First-principles data

r2SCAN+rVV10 predicts that UBr2F2 (C2/m) has an energy above hull of 55 meV/atom, a cohesive energy of 4.91 eV/atom, a density of 5.53 g/cm³ and a formation energy with spin-orbit coupling of -2.759 eV/atom.
DFT (r2SCAN) predicts that Hf<sub>2</sub>RhN<sub>2</sub> (I4/mmm) has a resistivity times mean free path along worst axis of 66.0 ×10⁻¹⁶ Ω m².
DFT (PBEsol) gives stannite CdCu<sub>2</sub>SiTe<sub>4</sub> (I-42m) (+1% (110) biaxial strain) a calculated smallest direct gap of 0.299 eV.
DFT (r2SCAN) gives Mn2Co2Ir2GaSi (P-4m2) a net moment of 1.14 μB per atom.
HSE06 + SOC gives holes in Cu2Al2Te3Se (C2) a Seebeck coefficient at 600 K (doping 1e+18 per cm³) of 570 μV/K, a Seebeck coefficient at 600 K (doping 1e+19 per cm³) of 375 μV/K, a Seebeck coefficient at 600 K (doping 1e+20 per cm³) of 199 μV/K and a Seebeck coefficient at 600 K (doping 1e+21 per cm³) of 83 μV/K.
DFT (r2SCAN) predicts that Ir<sub>5</sub>TiMg<sub>2</sub>Si<sub>2</sub> (P4/mbm) has a quadrupole coupling size (Ti) of 14.9 MHz, a highest NQR line (Ti) of 3.19 MHz and a field gradient Vzz (Si) of -2.05 ×10²¹ V/m².
r2SCAN+rVV10 shifted to the HSE06 gap predicts that K8As2Se (Immm) has a refractive index at long wavelengths of 2.31, an electronic permittivity of 5.35, a refractive index at 589 nm of 2.61, a birefringence at long wavelengths of 0.046, a birefringence at 589 nm of 0.332 and an onset of direct absorption at 1 per μm of 1.28 eV.
DFT (r2SCAN) predicts that SiO<sub>2</sub> (silica) (Cmcm) has an elastic constant (C11) of 227 GPa, an elastic constant (C12) of 97.0 GPa, an elastic constant (C13) of 57.9 GPa, an elastic constant (C22) of 173 GPa, an elastic constant (C23) of 104 GPa and an elastic constant (C33) of 214 GPa.
DFT (r2SCAN) predicts that Co<sub>2</sub>Zr<sub>2</sub>Mg (P4/mbm) has a mean Bader charge (Mg) of 1.41 e, a mean Bader charge (Zr) of 1.18 e and a mean Bader charge (Co) of -1.89 e.
DFT (r2SCAN) gives ZnRh<sub>4</sub>La<sub>2</sub>P<sub>3</sub> (P-4m2) an electrons per atom (filled shells, La 5d) of 2.3, a band centre from the Fermi level (filled shells, La 5d) of -3.08 eV, an electrons per atom (filled shells, La 4f) of 0.2, a band centre from the Fermi level (filled shells, La 4f) of -2.23 eV, an electrons per atom (filled shells, Rh 4d) of 8.4 and a band centre from the Fermi level (filled shells, Rh 4d) of -3.12 eV.
r2SCAN+rVV10 with HSE06 band edges predicts that I<sub>Se</sub> in AuAgTeSe<sub>3</sub> (P2<sub>1</sub>/m) (4f (0.06, 0.01, 0.29), growth limit minimizing the defect's ΔH<sub>f</sub>) (remark: further charges may be stable) has a formation energy with Fermi level at valence band top (charge +1) of 1.42 eV and a formation energy with Fermi level at valence band top (charge 0) of 1.62 eV.
r2SCAN with HSE06 band edges predicts that N on O's site in ZrTiO4 (P2/c) (site 4g at 0.26 0.44 0.99, in the growth that favours it most) (remark: further charges may be stable) has a formation energy with Fermi level in mid gap of 1.98 eV.
r2SCAN+rVV10 gives Cs2KAu3Bi2 (R-3m) a distance to the next valence band of 0.13 eV.
r2SCAN+rVV10 gives C<sub>2</sub>H<sub>4</sub>O (P2<sub>1</sub>/c) a distance to the next valence band of 0.00 eV.
r2SCAN+rVV10 gives SrMn2As2 (P-3m1) an energy of formation of -0.92 eV per atom.
DFT (r2SCAN) predicts that Zn<sub>2</sub>Ag<sub>3</sub>La (Cmcm) has a quadrupole coupling size (Zn) of 4.56 MHz and a highest NQR line (Zn) of 1.36 MHz.
DFT (LDA) predicts that hausmannite (manganese(II,III) oxide) has an elastic constant C33 of 289 GPa, an elastic constant C44 of 37.5 GPa and an elastic constant C66 of 37.5 GPa.
r2SCAN+rVV10 gives C<sub>4</sub>H<sub>6</sub>N<sub>2</sub>O<sub>4</sub> (P-1) an electron mass (at 13° from [101]) of 3.3 m_e, an electron mass (at 14° from [10−1]) of 5.5 m_e and an electron mass (at 9° from the normal to the ac plane) of 19 m_e.
HSE06 with r2SCAN's spin-orbit shift gives a MoS<sub>2</sub>/BiTeCl heterobilayer a calculated lower sheet's gap of 1.54 eV and a calculated upper sheet's gap of 2.07 eV.
PET-OMAD-S (machine-learned potential) gives La2BiO2 (I4/mmm) a lowest optical phonon at the zone centre (negative if imaginary) of 41.20 cm⁻¹.
hybrid DFT (HSE06) predicts that NaCu2AsS4 (I-42m) has a calculated band gap of 1.97 eV.
optB86b-vdW predicts that In<sub>2</sub>Ga<sub>3</sub>P<sub>3</sub>Bi<sub>2</sub> (R3m) has a density of states within about 0.2 eV of the Fermi level of 0.132 states/eV per atom.
BLYP gives the (110) surface plane of CrWNb<sub>2</sub>C<sub>2</sub> (P4mm) (film thickness 6.7 Å) (remark: doubtful: it includes the strain energy of another functional's geometry) a surface energy of 1.69 J/m².
hybrid DFT (HSE06) predicts that InAu<sub>3</sub> (Pm-3m) has a lowest optical phonon at the zone centre (negative if imaginary) of 52.55 cm⁻¹.
DFT (r2SCAN) predicts that TaSc<sub>10</sub>Ge<sub>5</sub> (C2/m) (pair in the close arrangement) has a density of states within about 0.4 eV of the Fermi level of 0.753 states/eV per atom and an interaction energy of the pair (negative for attraction) of -0.299 eV.
r2SCAN+rVV10 predicts that a neutral Cl vacancy in NaCa2NiCl3 (P4/mmm) (Cl-rich) has a defect formation energy of 4.44 eV.
r2SCAN+U predicts that CoAgF<sub>4</sub> (P2<sub>1</sub>/c) has an energy above hull of 0.0 meV/atom and a density of 5.34 g/cm³.
DFT (r2SCAN) predicts that V<sub>2</sub>ZnTe<sub>2</sub>O<sub>10</sub> (P-1) (calculated at 600 K) has a median free path (heat carriers) of 4.3 nm, a median speed (heat carriers) of 2.7 km/s and a median lifetime (heat carriers) of 1.7 ps.
DFT (r2SCAN) predicts that GdSnGe (Cmcm) has a mean Bader basin volume (Gd) of 18.9 Å³, a mean Bader basin volume (Sn) of 28.6 Å³ and a mean Bader basin volume (Ge) of 25.7 Å³.
DFT (r2SCAN) gives Zn<sub>4</sub>MnSc (F-43m) a permittivity at 633 nm (ε1) of -8.5 and a permittivity at 633 nm (ε2) of 19.
r2SCAN+rVV10 gives the cubic ScSe (100)/anti-PbCl2-type Cs<sub>2</sub>S (100) interface a shortest distance across of 3.82 Å and an interface dipole of 1.05 eV.
DFT (r2SCAN) gives LaCu2InSn (P4/nmm) a calculated band gap of 0.00 eV.